Calculated properties

Task: estimate the r2SCAN+rVV10 result for trigonal Sr₂CaBi₂ (P3̄m1).
Answer: Ca NQCC (absolute value) 1.21 MHz, highest ν_NQR(Ca) 0.259 MHz, principal EFG component V_zz at the Bi site -5.05 ×10²¹ V/m², η_Q(Bi) 0.00, Bi NQCC (absolute value) 51.5 MHz and highest ν_NQR(Bi) 8.59 MHz

Task: estimate the r²SCAN result for tetragonal Sc₂MnSnC (P4/mmm).
Answer: Mn NQCC (absolute value) 106 MHz, highest ν_NQR(Mn) 31.7 MHz, principal EFG component V_zz at the Sn site -7.99 ×10²¹ V/m², η_Q(Sn) 0.22, principal EFG component V_zz at the C site 0.32 ×10²¹ V/m² and η_Q(C) 0.33

Task: estimate the r2SCAN+rVV10 result for rhombohedral Sc₃In₃UTe₈ (R3̄m).
Answer: In NQCC (absolute value) 17.8 MHz and highest ν_NQR(In) 2.82 MHz

Task: estimate the r²SCAN result for HfTiNi2Ge4 (P4mm).
Answer: Ti NQCC (absolute value) 9.47 MHz, highest ν_NQR(Ti) 2.03 MHz, principal EFG component V_zz at the Ni site 0.80 ×10²¹ V/m², η_Q(Ni) 0.40, Ni NQCC (absolute value) 3.13 MHz and highest ν_NQR(Ni) 1.61 MHz